According to PET-OMat, anharmonic (SCPH), static frequency at 300 K, on a structure that the potential relaxed and DFT didn't, FeScC₂ (#194) (temperature: 300) has a static frequency of the lowest optical mode at Γ at 300 K by SCPH in a learned potential of 146 cm⁻¹.